Computed values

crystal; symmetry; functional; volume [Å³ per atom]
ScMnCo4Sn2; I41/amd; PBEsol; 13.6
CuSbF6; P3m1; rev-vdW-DF2; 17.3
monoclinic Y4HfNb2O12; C2/m; r2SCAN; 12.9
monoclinic LaZnO2; C2/m; r2SCAN; 18.4